Ga₂SrGe₂O₈ (P2₁/c), Al-for-Ge substitution, site 4e at 0.06 0.08 0.74
functional: r2SCAN with HSE06 band edges
remark: further charges may be stable
number of unpaired electrons in the 0 charge state: 1
number of unpaired electrons in the -1 charge state: 0.00

Mg4Pt2GaAl (P-6m2)
functional: r²SCAN
Re(ε) at 633 nm: 5.0
imaginary part of the relative permittivity at 633 nm: 15

AcPdRuO6 (P-31c)
functional: r²SCAN
abs(m_spin) on Ru (SOC): 1.52 μB

MgMnZn4 (F-43m)
functional: r²SCAN
optical absorption per unit volume of a small spherical particle in water between 400 and 700 nm: 11 μm²/μm³
optical absorption per unit volume of a small spherical particle in water between 700 and 1350 nm: 3.7 μm²/μm³

TiZrPb₂O₆ (R3m), Cr-for-Pb substitution, site 3a at 0 0 0
functional: r2SCAN with HSE06 band edges
remark: further charges may be stable
number of unpaired electrons in the +4 charge state: 0.00
number of unpaired electrons in the +3 charge state: 1
number of unpaired electrons in the +1 charge state: 3
number of unpaired electrons in the 0 charge state: 4
number of unpaired electrons in the -1 charge state: 3

wurtzite-stannite MnCu₂SiS₄
functional: HSE
calculated lowest direct bandgap: 2.89 eV

Pd₃Ru₃Ta₂ (Pmmm)
functional: r²SCAN
shear elastic modulus: 136 GPa
elastic modulus (E): 349 GPa
lateral contraction ratio ν: 0.28
mass per unit volume: 13.8 g/cm^3
B: 265 GPa
universal anisotropy: 0.57

Ge7Si25 (P1)
functional: HSE
calculated band gap: 1.08 eV

Mg₂PbSe₂Te (Immm), +2.25% uniaxial strain along [001], other dimensions held
functional: B3PW91
calculated min. direct gap: 2.080 eV

K4GeO4 (P-1), at 300 K
functional: r²SCAN
phonon frequency below which 50% of the heat is carried: 44 1/cm
phonon frequency below which 90% of the heat is carried: 173 1/cm

GaInPSb (P4̄m2)
functional: WC
average volume per atom: 26.9 Å3/atom

cubic ZnGa₂O₄(100) covered by ReO3-type ScF₃(100)
functional: r2SCAN+rVV10
minimum atom–atom distance between film and substrate: 1.84 Å
interface dipole: 0.575 eV